Calculations on a Sc atom occupying a Mg lattice site in magnesium cyanamide (MgCN2) (#194) with DD-RSH-CAM (remark: further charges may be stable) yield a transition level above valence band (+1/-1) of 5.02 eV and a transition level below conduction band (+1/-1) of 1.59 eV.
Calculations on interstitial Sr in SrY2O4 (Cmcm) with r2SCAN with HSE06 band edges (remark: further charges may be stable) yield a transition level above valence band (+2/+1) of 4.58 eV, a transition level below conduction band (+2/+1) of 0.12 eV, a transition level above valence band (+1/0) of 4.67 eV and a transition level below conduction band (+1/0) of 0.03 eV.